First-principles data

| Compound | Space group | Theory | Result |
|---|---|---|---|
| tetragonal Sc₅Ru₄Au | P4/mmm | PBEsol | specific surface energy of the easiest face in its most favourable termination 1.00 J/m²; WF of the most easily formed facet in its most stable termination 2.95 eV |
| orthorhombic Fe₅Ga₃ | Cmmm | r2SCAN+rVV10 | specific surface energy of the easiest face in its most favourable termination 1.35 J/m² |
| trigonal TiTaTe₄ | P3̄m1 | r2SCAN+rVV10 | specific surface energy of the easiest face in its most favourable termination 0.20 J/m²; WF of the most easily formed facet in its most stable termination 4.95 eV |